First-principles data

Q: What does r2SCAN give for Hf4Ti2TlPbB10 [No. 31]?
A: The volume of the conventional unit cell (36 atoms) is 423.4 Å³.

Task: estimate the PBE result for NaCuH3 [Pm-3m].
Answer: volume of the conventional unit cell 43.05 Å³, number of formula units Z 1 and volume per atom 8.610 Å³